Task: estimate the r2SCAN+rVV10 result for HgZn3O4 [I-4m2].
Answer: density 6.93 g/cm³, energy above competing phases 78 meV/atom and cohesive energy 3.43 eV/atom

Task: estimate the PBEsol result for a Zn-for-Al substitution (Zn_Al) in MgInAlO4 [No. 74] (1 in 4).
Answer: lattice constant a 5.966 Å, lattice constant b 6.164 Å, lattice constant c 8.609 Å, mean distance from the doped site to its 6 nearest neighbours 2.097 Å and change in volume per atom 1.452 %